Simulation summary

## Al4PSb3 (space group Cm)
PET-OMat-S (machine-learned potential) results
cell volume: 443.8 Å³
number of atoms in the cell: 16

## Ti₂ZrVSi₄ (space group Pmmm, orthorhombic)
revTPSS results
cell volume (Z = 1): 116.9 Å³